AlNb6Pt [No. 200], (210) surface / r2SCAN / surface energy: 2.5 J m-2
AgAu5Mg2 [No. 55] / r2SCAN / EFG tensor eigenvalue V_zz for Mg: -0.13 ×10²¹ V/m² / EFG asymmetry parameter η at the Mg site: 0.09 / absolute value of eQV_zz/h at the magnesium nucleus: 0.606 MHz / frequency of the uppermost Mg NQR line: 0.181 MHz / EFG tensor eigenvalue V_zz for Ag: -4.03 ×10²¹ V/m² / EFG asymmetry parameter η at the Ag site: 0.63
TiB2 on Cd2SeTe(001) / r2SCAN / interfacial energy: 2.12 J m-2
ClO2Pa [No. 63] / r2SCAN+rVV10 / Pa 6d orbital occupancy per atom: 1.5 / VBM-referenced center of mass of the occupied Pa 6d partial DOS: -3.26 eV / Pa 5f orbital occupancy per atom: 1.5 / VBM-referenced center of mass of the occupied Pa 5f partial DOS: -2.02 eV / O 2p orbital occupancy per atom: 4.5 / VBM-referenced center of mass of the occupied O 2p partial DOS: -2.48 eV
K3VO3S [P21/m], holes / HSE06 + SOC (remark: The holes are so heavy that they may hop rather than move in bands, which the calculation assumes) / thermoelectric power at 300 K and a carrier density of 1e+18 cm⁻³: 754 uV/K / thermoelectric power at 300 K and a carrier density of 1e+19 cm⁻³: 556 uV/K / thermoelectric power at 300 K and a carrier density of 1e+20 cm⁻³: 357 uV/K / thermoelectric power at 300 K and a carrier density of 1e+21 cm⁻³: 157 uV/K
CrO6PdTi [No. 102] / r2SCAN (remark: the magnetic order is undecided) / largest local moment: 1.63 μB / magnetization: 0.00 T / energy change from FM to the most stable non-FM ordering: -5 meV per magnetic atom
F5I [No. 36], at 2 GPa / HSE06+D3 / calculated electronic band gap: 6.3 eV
BeHg4S5 [No. 82] / r2SCAN / cell volume per atom: 23 Å³ per atom